HfZr2In [#123] by r2SCAN → real part of the dielectric function at 633 nm -4.4, optical dielectric constant (imaginary part, 633 nm) 22
Ba2Pd6AuSb [#12] by r2SCAN → real part of the dielectric function at 633 nm 1.6, optical dielectric constant (imaginary part, 633 nm) 19
C8H7Cl4N2O2 [#11] by r²SCAN+rVV10 → real part of the dielectric function at 633 nm 4.0, optical dielectric constant (imaginary part, 633 nm) 0.03
MgGaSnS4 [#74] by r2SCAN → real part of the dielectric function at 633 nm 6.4, optical dielectric constant (imaginary part, 633 nm) 0.98
Zr8Pd3Cu [#123] by r2SCAN → real part of the dielectric function at 633 nm -5.2, optical dielectric constant (imaginary part, 633 nm) 29
Y2IrGa6 [C2/m] by r2SCAN → real part of the dielectric function at 633 nm 3.5, optical dielectric constant (imaginary part, 633 nm) 22
Sr2CaAg4Zn3 [P-4m2] by r2SCAN → real part of the dielectric function at 633 nm -13, optical dielectric constant (imaginary part, 633 nm) 9.8
AuTi4N2S [#187] by r2SCAN → real part of the dielectric function at 633 nm -3.5, optical dielectric constant (imaginary part, 633 nm) 21
Mg4Ni [#87] by r2SCAN → real part of the dielectric function at 633 nm -10, optical dielectric constant (imaginary part, 633 nm) 32
SnTe5 [#10] by r²SCAN+rVV10 → real part of the dielectric function at 633 nm -16, optical dielectric constant (imaginary part, 633 nm) 43
Mg3ZrRh4 [P4/mmm] by r2SCAN → real part of the dielectric function at 633 nm -1.7, optical dielectric constant (imaginary part, 633 nm) 20
La6AuS5 [#12] by r²SCAN+rVV10 → real part of the dielectric function at 633 nm -4.2, optical dielectric constant (imaginary part, 633 nm) 4.2
ordered Sr0.25Ca0.75Pt2 [#160] by r2SCAN → real part of the dielectric function at 633 nm -6.6, optical dielectric constant (imaginary part, 633 nm) 17
MgZr3Cu4 [I4/mmm] by r2SCAN → real part of the dielectric function at 633 nm 0.64, optical dielectric constant (imaginary part, 633 nm) 13
SrLa2Ru [#164] by r2SCAN → real part of the dielectric function at 633 nm -0.03, optical dielectric constant (imaginary part, 633 nm) 17
Nb2BS MAX phase by r2SCAN → real part of the dielectric function at 633 nm 0.71, optical dielectric constant (imaginary part, 633 nm) 13